Within PBE, ZnMnCr2O6 (R3) is found to have a unit cell volume (hexagonal axes) of 295.8 Å³, a number of formula units Z of 3 and a volume per atom of 9.860 Å³.
Within r2SCAN, B<sub>2</sub>CPt<sub>2</sub>Sm (P4/mmm) is found to have a unit cell volume (6 atoms) of 78.60 Å³.
triclinic Ca$_{12}$Fe$_{8}$HfZr$_{7}$Si$_{4}$O$_{48}$ (P$\bar{1}$) was studied in r2SCAN+U, where its unit cell volume equals 1005 Å³ and its number of formula units Z equals 1.
Within r2SCAN, trigonal CuPd$_{2}$Ir$_{3}$O$_{6}$ (P$\bar{3}$m1) is found to have a unit cell volume of 149.6 Å³, a number of formula units Z of 1 and a volume per atom of 12.47 Å³.
Within PET-MAD-S 1.6+D3(BJ) (machine-learned potential), trigonal MgZnO$_{2}$ (P3m1) is found to have a unit cell volume of 93.38 Å³ and a number of formula units Z of 2.
hexagonal Mg$_{2}$Zn (P$\bar{6}$2m) was studied in revPBE, where its unit cell volume equals 118.6 Å³ and its number of formula units Z equals 2.
hexagonal LaPd$_{4}$Zn (P$\bar{6}$m2) was studied in PBEsol, where its unit cell volume (6 atoms) equals 106.9 Å³.
cubic Pb (Im$\bar{3}$m) was studied in r2SCAN, where its unit cell volume equals 61.94 Å³ and its number of atoms in the cell equals 2.
Within Tersoff (force field), trigonal C$_{2}$Si (P3m1) is found to have a unit cell volume (6 atoms) of 54.48 Å³ and a volume per atom of 9.080 Å³.
Within r2SCAN, orthorhombic ScHf$_{2}$N$_{2}$ (Immm) is found to have a unit cell volume (Z = 2) of 140.4 Å³.
orthorhombic BaSiN$_{2}$ (Cmce) was studied in r2SCAN, where its unit cell volume equals 487.7 Å³, its number of atoms in the cell equals 32 and its volume per atom equals 15.24 Å³.
Within r2SCAN, orthorhombic TiTa$_{2}$NbO$_{8}$ (Immm) is found to have a unit cell volume (Z = 2) of 276.3 Å³ and a volume per atom of 11.51 Å³.
Within PET-OMat-S (machine-learned potential), zinc-blende CuBr is found to have a unit cell volume (Z = 4) of 185.4 Å³ and a volume per atom of 23.18 Å³.
ZnFe2F8 (C2/m) was studied in r2SCAN+U, where its unit cell volume (22 atoms) equals 279.2 Å³.
Cu2HgSn2O4 (Pm) was studied in r2SCAN+rVV10, where its unit cell volume (Z = 8) equals 965.5 Å³.
Within r2SCAN, TaMoN2 (P63/mmc) is found to have a unit cell volume (8 atoms) of 83.20 Å³.
monoclinic Ge$_{6}$SeTe$_{5}$ (Cm) was studied in LDA, where its unit cell volume (24 atoms) equals 608.6 Å³.
orthorhombic CsSr$_{4}$N$_{8}$ (Fmmm) was studied in r2SCAN+rVV10, where its unit cell volume (Z = 4) equals 977.6 Å³ and its volume per atom equals 18.80 Å³.
Ba3Ga3Si2SbO14 (P321) was studied in MACE-MPA-0+D3(BJ) (machine-learned potential), where its unit cell volume equals 331.1 Å³ and its number of atoms in the cell equals 23.
Within PET-OMAD-S+D3(BJ) (machine-learned potential), monoclinic PbSi$_{5}$C$_{6}$ (Cm) is found to have a unit cell volume (24 atoms) of 270.2 Å³.
CuAl7 (Pmmm) was studied in PBEsol, where its unit cell volume equals 123.8 Å³ and its number of atoms in the cell equals 8.
rhombohedral YAl(BO$_{3}$)$_{2}$ (R$\bar{3}$) was studied in r2SCAN, where its unit cell volume (hexagonal axes, Z = 3) equals 291.9 Å³.
tetragonal NaTlO$_{2}$ (I4$_{1}$/amd) was studied in r2SCAN+rVV10, where its unit cell volume equals 211.0 Å³ and its number of atoms in the cell equals 16.
Within PBE+U, Sr4HfCr3O12 (Cmmm) is found to have a unit cell volume of 493.2 Å³ and a number of atoms in the cell of 40.
Within r2SCAN, tetragonal Na$_{2}$Ti$_{2}$Sb$_{2}$O (I4/mmm) is found to have a unit cell volume of 286.9 Å³ and a number of formula units Z of 2.
Within PET-OMat-S (machine-learned potential), Ti5Co4Al (P4/mmm) is found to have a unit cell volume of 138.6 Å³, a number of atoms in the cell of 10 and a volume per atom of 13.86 Å³.
orthorhombic ordered Na$_{0.5}$Li$_{0.5}$CuBr$_{2}$ (I222) was studied in r2SCAN (remark: doubtful: it relaxed to a cell whose proportions differ from the given one's by over 8%), where its unit cell volume (16 atoms) equals 414.9 Å³ and its volume per atom equals 25.93 Å³.
orthorhombic Cu$_{3}$AlAs$_{2}$ (Aem2) was studied in r2SCAN+rVV10, where its unit cell volume (24 atoms) equals 364.8 Å³ and its volume per atom equals 15.20 Å³.
Within PBEsol, orthorhombic KFeCl$_{3}$ (Pnma) is found to have a unit cell volume (20 atoms) of 445.9 Å³.
Within r2SCAN, orthorhombic KFeNp$_{2}$S$_{4}$ (Cmcm) is found to have a unit cell volume (Z = 4) of 763.8 Å³.
monoclinic AsSbSe$_{2}$Te (P2/m) was studied in PET-MAD-S 1.6+D3(BJ) (machine-learned potential), where its unit cell volume equals 265.8 Å³ and its number of formula units Z equals 2.
monoclinic ScFe$_{6}$Pt$_{6}$ (C2/m) was studied in r2SCAN, where its unit cell volume equals 373.9 Å³ and its number of formula units Z equals 2.